Simulation summary

ThVO₄F in No. 14 / DFT-r2SCAN / calculated density: 6.03 g/cm3 / formation energy ΔEcp relative to the most competing phases: 10 meV/atom / cohesive energy Ec: 6.70 eV atom⁻¹